Simulation summary

Formula, Symmetry, Case, Theory, Remark, Surface energy σ [J m-2]
Zr2Se, Pnnm, (310) surface plane, r2SCAN+rVV10, -, 1.60
NaGdSe2, R-3m, "(0001) surface plane, terminated by a half layer of Na over Se", r2SCAN+rVV10, -, 0.59
SrLaMnSbO6, Pc, (11-3) surface plane, r²SCAN, -, 1.23
RuSbS, P21/c, (010) surface plane, r2SCAN+rVV10, -, 1.37
Ba6PtCu, R-3, (01-12) surface plane, r²SCAN, -, 0.38
BaLaTe2, R-3m, "(11-20) surface plane, film thickness 9.3 Å", HSE, doubtful: it includes the strain energy of another functional's geometry, 0.61
Mo2N (dimolybdenum nitride), P63/mmc, (10-16) surface plane, r²SCAN, -, 2.74
BaIrRhP2, I-4m2, "(100) surface plane, film thickness 3.9 Å", GGA-PBEsol, "doubtful: the cells may differ in a second way, such as a distortion that only some of them made, so their differences needn't come from the stated change", 1.25
RbY(SeO3)2, Pnma, (101) surface plane, r²SCAN, -, 0.32
AgZnVO4, I-4, "(100) surface, 10.1 Å film", HISS, doubtful: it includes the strain energy of another functional's geometry, 0.47
cubic AlV2O4, -, (001) surface plane, r²SCAN, -, 1.96
FeIr2Pd, R3m, "(11-20) surface plane, film thickness 6.7 Å", MACE-MPA-0 (machine-learned potential), -, 2.36